First-principles data

* CuAmOSe in P4/nmm: r²SCAN Im ε<sub>inter</sub> at ħω = 0.5 eV 15, Im ε<sub>inter</sub> at ħω = 0.75 eV 7.2, Im ε<sub>inter</sub> at ħω = 1 eV 4.0, Im ε<sub>inter</sub> at ħω = 1.25 eV 2.9, Im ε<sub>inter</sub> at ħω = 1.5 eV 2.2, Im ε<sub>inter</sub> at ħω = 2 eV 0.96
* hexagonal AlMn<sub>3</sub>Nb<sub>2</sub> in P6<sub>3</sub>/mmc, No. 194: r²SCAN mass density 7.07 g cm⁻³, E<sub>compound</sub> − E<sub>competing</sub> phases -16 meV per atom, cohesive energy E<sub>c</sub> 4.55 eV per atom, DOS(E<sub>F</sub>) 0.57 per eV per atom
* Hf2NiN in Cmcm: r²SCAN average atomic basin volume of hafnium from Bader analysis 13.0 Å^3, average atomic basin volume of nickel from Bader analysis 16.5 Å^3, average atomic basin volume of nitrogen from Bader analysis 12.9 Å^3
* tetragonal PbFe<sub>2</sub>Si in P4/mmm, No. 123: r²SCAN (remark: doubtful) E<sub>form</sub> 0.34 eV per atom
* niobium indium carbide MAX phase: r²SCAN F<sub>vib</sub>(50 K) 51 meV per atom, F<sub>vib</sub>(100 K) 48 meV per atom, F<sub>vib</sub>(200 K) 35 meV per atom, F<sub>vib</sub>(298 K) 12 meV per atom, F<sub>vib</sub>(600 K) -96 meV per atom, F<sub>vib</sub>(1000 K) -296 meV per atom
* 2H-CuYO<sub>2</sub> in P6<sub>3</sub>/mmc, No. 194, H<sub>O</sub>, site fraction 1/16: vdW-DF2 (remark: doubtful: it includes the strain energy of another functional's geometry) ΔE<sub>sub</sub> 6.06 eV
* monoclinic InCuSrS<sub>3</sub> in P2<sub>1</sub>/m, No. 11, V<sub>Cu</sub>, at the allowed chemical potentials that minimize its formation energy: r²SCAN with HSE06 band edges (remark: further charges may be stable) formation energy with the Fermi level at midgap -0.22 eV
* tetragonal CoIrCaSi<sub>2</sub> in I-4m2, No. 119, V<sub>Si</sub><sup>0</sup>, supercell size: 25 atoms: r²SCAN density of states within about 0.4 eV of the Fermi energy 0.487 states/eV per atom